Simulation summary

r2SCAN predicts that Ca5MgIn6 (Immm, orthorhombic) has an absorptive part of the interband relative permittivity at 0.5 eV of 78, an absorptive part of the interband relative permittivity at 0.75 eV of 34, an absorptive part of the interband relative permittivity at 1 eV of 32, an absorptive part of the interband relative permittivity at 1.25 eV of 27, an absorptive part of the interband relative permittivity at 1.5 eV of 22 and an absorptive part of the interband relative permittivity at 2 eV of 11.

r²SCAN+rVV10 predicts that Cs2IrCl6 (Fm-3m) has a theoretical band-gap energy of 0.1 eV.

HSE06 predicts that RbPbBr2Cl (I4/mcm, tetragonal) has a theoretical band-gap energy of 2.8 eV.

r2SCAN predicts that La2C2N (I41/amd) has a spectral width of the hyperbolic region of 0.18 eV, a CIE 1976 a,b chroma of 10, a L* of 57, an a* (redness/greenness) of 0.00, a color coordinate b* of 10 and a lowest principal plasma energy of 3.36 eV.